DyPt2Ga (space group Pnma); DFT-PBE (remark: 4f moments left out); magnetic moment 0.00 μB/formula unit
CaIn$_{7}$Sn (space group #42); DFT-r2SCAN; magnetic moment 0.00 μB/formula unit
Hf3Se2 (space group I4/mmm); DFT-r2SCAN; total magnetic moment 0.00 μB/formula unit
MoReSe4 (space group P-6m2); PBEsol+SOC (remark: doubtful: the run may have ended in a false, metastable or unconverged electronic or spin state); net magnetic moment 0.36 μB/formula unit
EuCa3Zn2 (space group P4mm); PBEsol+U+SOC (remark: another spin order may be lower); magnetic moment 7.23 μB/formula unit
Y$_{6}$Al$_{2}$As$_{7}$ (space group #148); DFT-r2SCAN; total magnetic moment per formula unit 0.00 μB
LiSr$_{4}$B$_{3}$N$_{6}$ (space group #229); DFT-r2SCAN; net magnetic moment 0.00 μB per formula unit
Ca$_{4}$Cu$_{3}$P$_{3}$ (space group #160); DFT-r2SCAN; magnetic moment 0.00 μB/formula unit
La$_{2}$MgSi$_{2}$I$_{2}$ (space group #71); r²SCAN+rVV10; total magnetization 0.00 μB per formula unit
NaNpO$_{2}$(OH)$_{2}$ (space group #19); r²SCAN+U; total spin moment 2.0 μB/formula unit
HfZrMn3Ge4 (space group Fmm2); DFT-PBEsol (remark: another spin order may be lower); total spin moment 4.92 μB/formula unit
RhPt$_{3}$ (space group #47); DFT-r2SCAN; total spin moment per formula unit 2.09 μB
Na$_{3}$LiFe$_{4}$O$_{8}$ (space group #1); DFT-HSE06; magnetic moment 0.00 μB/formula unit
Ba$_{4}$HfSb$_{4}$ (space group #218); r²SCAN+rVV10; magnetic moment per formula unit 0.00 μB
Ru2USb (space group P63/mmc, #194); DFT-PBE; magnetic moment per formula unit 0.00 μB
Ti$_{6}$C$_{5}$H (space group #12); DFT-r2SCAN; net magnetisation per formula unit 0.00 Bohr magnetons